When Mn_Ni in trigonal V3Co2NiSi3 [P3m1] (1 in 4) is calculated with r2SCAN meta-GGA, the DOS within ~0.4 eV of EF is 0.373 states/eV per atom, the spin polarisation in the vicinity of the Fermi level is 20.41 %, the total magnetization of the cell is 1.023 Bohr magnetons and the largest atomic spin magnetic moment is 0.737 Bohr magnetons.

When monoclinic PdNiSiGe [P21] (2 + 2 superlattice) is calculated with GGA-PBE, the DOS within ~0.4 eV of EF is 0.331 states/eV per atom.

We ran WC on tetragonal AgIr [P4/mmm] and found that its DOS within ~0.4 eV of EF is 1.337 states/eV per atom and its largest atomic spin magnetic moment is 0.004 Bohr magnetons.

We ran WC on neutral Al_As (next to 5 Al and 1 Ga) in monoclinic GaAl3As4 [P2/m] (32-atom cell) and found that its DOS within ~0.4 eV of EF is 0.316 states/eV per atom.

We ran GGA-PBE on orthorhombic HfTa2Nb2C5 [Imm2] and found that its DOS within ~0.4 eV of EF is 0.313 states/eV per atom.

We ran r2SCAN meta-GGA on CsCl-type RuSi (remark: doubtful) and found that its DOS within ~0.4 eV of EF is 0.133 states/eV per atom.

We ran DFT-LDA on cubic ZnCd3O4 [Pm-3m] (remark: doubtful) and found that its DOS within ~0.4 eV of EF is 0.041 states/eV per atom.

When Bi_Ti (site 1 of 3) in orthorhombic NbTi3O8 [Pmm2] (1 in 6) is calculated with rev-vdW-DF2, the DOS within ~0.4 eV of EF is 0.317 states/eV per atom.

We ran GGA-PBEsol on cubic Sn3Ge5 [P-43m] and found that its DOS within ~0.4 eV of EF is 0.076 states/eV per atom, its VRH shear modulus G is 33.57 GPa, its E_VRH is 83.75 GPa, its frequency of the highest optical mode at Γ in the computed cell is 242.4 cm^-1, its mixing energy relative to Ge and Sn in the Fd-3m structure is 41.26 meV atom⁻¹ and its ν_VRH is 0.247.

We ran BLYP on trigonal Sc3Rh2Au [P-3m1] and found that its DOS within ~0.4 eV of EF is 0.630 states/eV per atom.

We ran DFT-LDA on Sn substituting for Mo in TiMoN2 [P-6m2] (12.5% Sn) and found that its DOS within ~0.4 eV of EF is 0.492 states/eV per atom.

When neutral V_Cu in a sheet of CuTe (32-atom cell) is calculated with GGA-PBE, the DOS within ~0.4 eV of EF is 0.429 states/eV per atom.